## LiNb<sub>2</sub>O<sub>5</sub> (space group P1)
HSE06 results
heat of formation: -2.6 eV atom⁻¹

## CoGaV3Se8 (space group R3m)
r2SCAN results
heat of formation: -0.8 eV atom⁻¹

## C<sub>2</sub>H<sub>6</sub>IAs (space group Pbca)
r2SCAN+D3(BJ)-ATM results
heat of formation: -0.2 eV atom⁻¹

## Mn (space group Im-3m), no spin
r2SCAN results
heat of formation: 0.6 eV atom⁻¹
experimental value: Mn (β, P4332): formation enthalpy = 2 kJ/mol (298 K)

## Ba<sub>2</sub>CuMoO<sub>6</sub> (space group I4/mmm)
r2SCAN+U results
heat of formation: -2.4 eV atom⁻¹

## MoSn<sub>3</sub>S<sub>7</sub>Te (space group P3m1)
rev-vdW-DF2 results
heat of formation: -0.4 eV atom⁻¹

## CaY<sub>5</sub> (space group Cm)
r2SCAN results
heat of formation: 0.0 eV atom⁻¹

## Sr16V12O39 (space group P1)
r2SCAN+U results
heat of formation: -3.0 eV atom⁻¹

## Sr<sub>4</sub>ZnIn (space group P4/mmm)
r2SCAN results
heat of formation: -0.3 eV atom⁻¹

## ScHf<sub>5</sub>C<sub>6</sub> (space group C2/m)
PBEsol results
heat of formation: -0.9 eV atom⁻¹

## Cs<sub>4</sub>KPu<sub>3</sub>Cl<sub>12</sub> (space group Im-3m)
r2SCAN+rVV10 results
heat of formation: -2.4 eV atom⁻¹

## SrPdCuZn (space group R3m)
r2SCAN results
heat of formation: -0.4 eV atom⁻¹

## Tb<sub>11</sub>CdAuGe<sub>8</sub>Si<sub>3</sub>O<sub>42</sub> (space group C2/m)
r2SCAN results
heat of formation: -2.8 eV atom⁻¹

## Hf<sub>2</sub>Fe<sub>3</sub>Si (space group P6<sub>3</sub>/mmc)
r2SCAN results
heat of formation: -0.5 eV atom⁻¹

## MgTiCuIn (space group P4mm)
PET-OMat-S (machine-learned potential) results
heat of formation: -0.1 eV atom⁻¹

## Al3P2As (space group C222)
PBEsol results
heat of formation: -0.5 eV atom⁻¹